First-principles data

[hybrid DFT (HSE06)] amorphous La2O3, interstitial Cl, mean over sites (remark: this method missed its lab check; a learned potential made the glass): vertical trap level above the valence band edge for q = 0 → -1 = 2.65 eV, Ec − E_vert(0→-1) = 2.10 eV
[DFT (PBEsol)] Rb2PoCl6 (space group I4/m): static dielectric constant κ = 8.0
[DFT (r2SCAN)] Mg8Pt2Au (space group Immm): density of states at the Fermi energy = 0.32 per eV per atom
[r2SCAN with HSE06 band edges] Lu2O6W (space group P212121), vacancy on the oxygen sublattice, position 4a, x/a = 0.09, y/b = 0.84, z/c = 0.03: zero-phonon energy for hole capture at a centre of charge +1 = 3.88 eV, dFC (hole capture, initial charge state +1) = 1.29 eV, mean phonon energy ħω for hole capture at q = +1 = 57 meV, classical hole capture barrier (q = +1) = 1.30 eV, photoluminescence peak energy for radiative recombination of a valence-band hole with the defect in charge state +1 = 2.59 eV, full width at half maximum of the emission band at 300 K for hole capture at charge +1 = 0.71 eV